| formula | space group | functional | absolute difference between the RPA and DFT formation energies [eV/atom] |
|---|---|---|---|
| Pd4Zn3Al | I4/mmm | derived from VASP (r²SCAN) and from the RPA on formation and cohesion (on r²SCAN's orbitals) | 0.036 |